Calculated properties

When a chemically disordered alloy of Mg$_{0.75}$Cd$_{0.25}$Se (P6$_{3}$mc) is calculated with r²SCAN+rVV10, the formation energy from the elements is -1.27 eV/atom. We ran r²SCAN on Ca$_{2}$Au$_{5}$Zn$_{12}$ (R-3m) and found that its Au 5d orbital occupancy per atom is 9.8, its Au 5d-band center vs. E$_{F}$ (occupied states) is -5.07 eV, its Zn 3d orbital occupancy per atom is 10 and its Zn 3d-band center vs. E$_{F}$ (occupied states) is -7.65 eV. When Rb$_{2}$USb$_{2}$S$_{6}$ (C2/m) is calculated with r²SCAN+rVV10, the formation energy relative to the convex hull is 47 meV atom⁻¹, the E$_{coh}$ is 3.96 eV/atom and the mass density is 4.31 g/cc. We ran r²SCAN + SOC on AuInSe2 (C2) and found that its spin-orbit-induced spin splitting in the valence band is 170 meV and its spin-splitting energy ΔE (CB) is 59 meV. We ran GAM on LaZrNi$_{2}$ (Amm2) and found that its electronic density of states near the Fermi level (within about 0.2 eV) is 1.029 states/eV per atom and its Fermi velocity averaged over the Fermi surface is 2.377 10⁵ m/s. When Sc5HfN6 (C2/m) is calculated with r²SCAN, the imaginary part of the interband dielectric function at 0.5 eV is 1.1, the imaginary part of the interband dielectric function at 0.75 eV is 0.31, the imaginary part of the interband dielectric function at 1 eV is 0.14, the imaginary part of the interband dielectric function at 1.25 eV is 0.08, the imaginary part of the interband dielectric function at 1.5 eV is 0.05 and the imaginary part of the interband dielectric function at 2 eV is 0.02. When Ca2Ir2AlSn3 (Cm) is calculated with r²SCAN, the imaginary part of the interband dielectric function at 0.5 eV is 39, the imaginary part of the interband dielectric function at 0.75 eV is 39, the imaginary part of the interband dielectric function at 1 eV is 22, the imaginary part of the interband dielectric function at 1.25 eV is 15, the imaginary part of the interband dielectric function at 1.5 eV is 16 and the imaginary part of the interband dielectric function at 2 eV is 13. When Sr4Fe4O11 (Cmmm) is calculated with r²SCAN+U, the m$_{e}$*[100] is 0.67 mₑ, the effective mass of electrons along the crystallographic c axis is 2.4 mₑ and the electron m* (∥ b) is 3.2 mₑ.